Simulation summary

* HfNiGa (space group P-62m, No. 189): PBEsol mean density of states in a window of roughly ±0.2 eV centred on E_F 0.323 states/eV per atom
* Mg2Sc6O (space group Fm-3m, No. 225), at 4.5 GPa: r2SCAN mean density of states in a window of roughly ±0.2 eV centred on E_F 0.887 states/eV per atom
* Ti2Nb2CN3 (space group C2/m, No. 12), (010) slab, 7.6 Å film: HSE06 mean density of states in a window of roughly ±0.2 eV centred on E_F 0.244 states/eV per atom
* GeSi6C (space group Amm2, No. 38), +0.75% uniaxial strain along [001]: PBEsol mean density of states in a window of roughly ±0.2 eV centred on E_F 0.127 states/eV per atom, energy relative to the unstrained structure 0.278 meV per atom, σ (uniaxial, tension positive) 0.815 GPa
* SrMgAuAg (space group R3m, No. 160), (11-20) slab, 14.0 Å film: HSE06 mean density of states in a window of roughly ±0.2 eV centred on E_F 0.409 states/eV per atom
* Y3NiZn2Al3 (space group P-62m, No. 189), +2% uniaxial strain along [0001]: LDA mean density of states in a window of roughly ±0.2 eV centred on E_F 0.740 states/eV per atom
* SrAu2Ga (space group P63/mmc), (11-20) surface, 11.3 Å film: MS-PBEl (remark: doubtful) mean density of states in a window of roughly ±0.2 eV centred on E_F 0.577 states/eV per atom
* CaAuAg (space group Imma, No. 74), on the lattice of CaRhAg: r²SCAN+rVV10 mean density of states in a window of roughly ±0.2 eV centred on E_F 0.532 states/eV per atom
* CoCu5Sn6 (space group R-3, No. 148), (11-20) slab, 3.5 Å film: r2SCAN (remark: doubtful) mean density of states in a window of roughly ±0.2 eV centred on E_F 0.456 states/eV per atom
* Li2CaAg2As2 (space group R-3m, No. 166), +1.5% uniaxial strain along [0001]: PBEsol mean density of states in a window of roughly ±0.2 eV centred on E_F 0.139 states/eV per atom, energy relative to the unstrained structure 0.917 meV per atom, σ (uniaxial, tension positive) 1.189 GPa
* BaLaPd2P2 (space group P-3m1, No. 164): LDA mean density of states in a window of roughly ±0.2 eV centred on E_F 0.262 states/eV per atom
* TaW6Ru (space group P4/mmm, No. 123): PBEsol mean density of states in a window of roughly ±0.2 eV centred on E_F 0.704 states/eV per atom, Voigt–Reuss–Hill shear modulus 129.3 GPa, isotropic Young's modulus in the Voigt–Reuss–Hill (VRH) scheme 340.1 GPa, elastic constant C11 481.7 GPa, elastic constant C12 218.2 GPa, elastic constant C13 222.0 GPa
* ZrTi5Ga2O2 (space group Amm2, No. 38): PBEsol mean density of states in a window of roughly ±0.2 eV centred on E_F 0.604 states/eV per atom, Voigt–Reuss–Hill shear modulus 77.59 GPa, isotropic Young's modulus in the Voigt–Reuss–Hill (VRH) scheme 200.7 GPa, Hill-averaged Poisson ratio 0.294, longitudinal wave velocity of the polycrystalline aggregate 6.613 km s⁻¹, S-wave velocity of the polycrystalline material 3.574 km s⁻¹
* TaGeSb (space group P4/nmm, No. 129): PBEsol mean density of states in a window of roughly ±0.2 eV centred on E_F 0.296 states/eV per atom
* Zr2AlC (space group P63/mmc, No. 194), on the lattice of Nb2AlC: TM mean density of states in a window of roughly ±0.2 eV centred on E_F 0.581 states/eV per atom
* HfTi2Al4 (space group I4/mmm, No. 139), (101) slab, 16.6 Å film: HISS mean density of states in a window of roughly ±0.2 eV centred on E_F 0.487 states/eV per atom
* HfSi4C3Ge2 (space group Imm2, No. 44): LDA mean density of states in a window of roughly ±0.2 eV centred on E_F 0.240 states/eV per atom
* tantalum digermanide (TaGe2) (space group P6222, No. 180), at 5 GPa: r²SCAN+SOC mean density of states in a window of roughly ±0.2 eV centred on E_F 0.341 states/eV per atom
* Cd3Sn2Se4Te (space group R3m, No. 160): r2SCAN mean density of states in a window of roughly ±0.2 eV centred on E_F 0.083 states/eV per atom
* Ti2PdNiSi4 (space group Pm), -3.6% uniaxial strain along [010]: rev-vdW-DF2 mean density of states in a window of roughly ±0.2 eV centred on E_F 0.427 states/eV per atom
* Hf2CoZnGe2 (space group P3m1, No. 156): LDA mean density of states in a window of roughly ±0.2 eV centred on E_F 0.541 states/eV per atom
* InGaPSb (space group P3m1, No. 156): PBEsol+D3(BJ) mean density of states in a window of roughly ±0.2 eV centred on E_F 0.147 states/eV per atom
* SrRuIrAs2 (space group I-4m2, No. 119), on the lattice of BaRuIrAs2: HISS mean density of states in a window of roughly ±0.2 eV centred on E_F 0.289 states/eV per atom
* Au7Si (space group Fm-3m, No. 225): TM mean density of states in a window of roughly ±0.2 eV centred on E_F 0.285 states/eV per atom
* CdSm2Y (space group P4mm, No. 99): PBEsol+SOC mean density of states in a window of roughly ±0.2 eV centred on E_F 4.433 states/eV per atom, largest local spin magnetic moment μ_spin 5.680 Bohr magnetons, largest orbital moment magnitude on any atom 1.673 Bohr magnetons
* Hf2ZrC2N (space group P-3m1): GAM mean density of states in a window of roughly ±0.2 eV centred on E_F 0.164 states/eV per atom
* Sn3S (space group Pmm2, No. 25), +1% biaxial strain in the (001) plane: HSE06 (remark: doubtful: the k-mesh, or the interpolation on it, may be too coarse) mean density of states in a window of roughly ±0.2 eV centred on E_F 0.291 states/eV per atom, mean Fermi velocity ⟨v_F⟩ 9.790 10⁵ m/s
* EuIr2Sb2 (space group I4/mmm, No. 139): PBEsol mean density of states in a window of roughly ±0.2 eV centred on E_F 0.666 states/eV per atom, spin polarisation near the Fermi level 31.39 %, largest local spin magnetic moment μ_spin 6.590 Bohr magnetons
* trimanganese silicide (Mn3Si) (space group Pm-3n, No. 223): LDA mean density of states in a window of roughly ±0.2 eV centred on E_F 1.538 states/eV per atom, spin polarisation near the Fermi level 16.75 %, largest local spin magnetic moment μ_spin 0.326 Bohr magnetons [observed: Mn3Si (DO3, Fm-3m): ordered moment = 1.7 μB (for Mn, B site, neutron diffraction)]
* Ti4Ni2Si3Ge (space group Amm2, No. 38), on the lattice of Ti4Pd2Si3Ge: r2SCAN mean density of states in a window of roughly ±0.2 eV centred on E_F 0.518 states/eV per atom
* WRh2Cu, (100) surface slab, about 8 Å thick ({110} on the underlying tetragonal axes), with Ag for the outermost Cu: r2SCAN mean density of states in a window of roughly ±0.2 eV centred on E_F 0.961 states/eV per atom
* AgCuSn (space group Imm2): WC mean density of states in a window of roughly ±0.2 eV centred on E_F 0.303 states/eV per atom, mean Fermi velocity ⟨v_F⟩ 10.21 10⁵ m/s, orientationally averaged unscreened plasma frequency 7.799 eV, ρ × λ (directional average) 9.824 10⁻¹⁶ Ω m²